Simulation summary

MgY2Ni4Si3 [P-4m2] / OFR2 / DOS near E_F (about ±0.2 eV): 0.602 states/eV per atom
SnGeS3 [P-31m, #162], at the lattice parameters of SnGeSe3 / r2SCAN+rVV10 / DOS near E_F (about ±0.2 eV): 0.556 states/eV per atom
HfSc4N4(10-11) slab [R-3m, #166], 11.0-Å-thick slab / HSE06 hybrid DFT / DOS near E_F (about ±0.2 eV): 0.320 states/eV per atom
ZnRhSr2 [P21/m, #11] / DFT-LDA / DOS near E_F (about ±0.2 eV): 0.468 states/eV per atom
ordered Sn0.375Si0.125Ge0.5 [Cm, #8], -3% uniaxial deformation along [001] / r2SCAN+SOC / DOS near E_F (about ±0.2 eV): 0.068 states/eV per atom
V2Ti2N3 [C2/m, #12] / r2SCAN meta-GGA / DOS near E_F (about ±0.2 eV): 0.543 states/eV per atom
InAu6Sc2 [C2/m, #12] / mBEEF / DOS near E_F (about ±0.2 eV): 0.362 states/eV per atom
NiIrNb6 [Pm-3, #200] / DFT (PBEsol) / DOS near E_F (about ±0.2 eV): 0.804 states/eV per atom / Hill-averaged shear modulus G_H: 92.87 GPa / polycrystalline Young's modulus (Hill): 244.1 GPa / C11: 405.6 GPa / C12: 125.2 GPa / C44: 70.08 GPa
IrVO4 [Cmmm, #65] / r2SCAN+SOC / DOS near E_F (about ±0.2 eV): 0.537 states/eV per atom / largest on-site spin moment: 1.017 Bohr magnetons / highest atom-resolved orbital moment m_L in absolute value: 0.010 Bohr magnetons
Cu4Ni3 [C2/m, #12] / PBEsol+SOC / DOS near E_F (about ±0.2 eV): 0.938 states/eV per atom / largest on-site spin moment: 0.152 Bohr magnetons / highest atom-resolved orbital moment m_L in absolute value: 0.018 Bohr magnetons
Al2Ni [C2/m, #12], +1.5% equibiaxial strain in (100), other strain components zero / rSCAN / DOS near E_F (about ±0.2 eV): 0.379 states/eV per atom
Ni2MoSi2(100) slab [P4/mbm, #127], 13.4-Å-thick slab / r2SCAN meta-GGA / DOS near E_F (about ±0.2 eV): 0.438 states/eV per atom
B2 CuPd [Pm-3m, #221], -0.5% equibiaxial strain in (111) / TM / DOS near E_F (about ±0.2 eV): 0.952 states/eV per atom / mean Fermi velocity ⟨v_F⟩: 3.152 10⁵ m/s / total energy per atom referenced to zero strain: 0.947 meV per atom / direction-averaged in-plane stress σ_ip (positive for tension): -1.619 GPa
GaPtYSr [Amm2, #38], at the lattice parameters of CaYPtGa / HSE06 hybrid DFT / DOS near E_F (about ±0.2 eV): 0.613 states/eV per atom / mean Fermi velocity ⟨v_F⟩: 3.732 10⁵ m/s
IrLaSiC [P4/nmm, #129] / DFT-LDA / DOS near E_F (about ±0.2 eV): 0.187 states/eV per atom
Bi2CeCu3 [P-3m1, #164] / DFT (PBEsol) / DOS near E_F (about ±0.2 eV): 1.367 states/eV per atom / spin polarisation in the vicinity of the Fermi level: 89.02 % / largest on-site spin moment: 0.862 Bohr magnetons
PdCu2Al3 [P4/mmm], -0.8% biaxial strain in the (001) plane / r2SCAN meta-GGA / DOS near E_F (about ±0.2 eV): 0.208 states/eV per atom / direction-averaged in-plane stress σ_ip (positive for tension): -0.285 GPa
SnAuAg [F-43m, #216] / HSE06 hybrid DFT / DOS near E_F (about ±0.2 eV): 0.324 states/eV per atom / mean Fermi velocity ⟨v_F⟩: 12.86 10⁵ m/s
Nb6TaTi [Amm2, #38] / vdW-DF / DOS near E_F (about ±0.2 eV): 1.553 states/eV per atom
Pd6InBi2 [P-62m], (10-10) surface, 13.0 Å film / DFT (PBEsol) / DOS near E_F (about ±0.2 eV): 0.350 states/eV per atom
LaPd2Sn2 [C2/m] / DFT-LDA / DOS near E_F (about ±0.2 eV): 0.558 states/eV per atom
IrTi [Cmcm, #63] / DFT (PBEsol) / DOS near E_F (about ±0.2 eV): 0.870 states/eV per atom / Hill-averaged shear modulus G_H: 87.11 GPa / polycrystalline Young's modulus (Hill): 233.9 GPa / ν_VRH: 0.343 / longitudinal acoustic velocity (polycrystalline average): 5.162 km s⁻¹ / aggregate shear-wave velocity V_S: 2.525 km s⁻¹
W2ZrMoC4 [P2/m, #10] / DFT (PBEsol) / DOS near E_F (about ±0.2 eV): 0.453 states/eV per atom / Hill-averaged shear modulus G_H: 198.5 GPa / polycrystalline Young's modulus (Hill): 498.4 GPa / ν_VRH: 0.256 / longitudinal acoustic velocity (polycrystalline average): 7.195 km s⁻¹ / aggregate shear-wave velocity V_S: 4.123 km s⁻¹
CaLaIrAu [Amm2], on the lattice of CaLaIrNi / DFT (PBEsol) / DOS near E_F (about ±0.2 eV): 0.539 states/eV per atom / mean Fermi velocity ⟨v_F⟩: 4.354 10⁵ m/s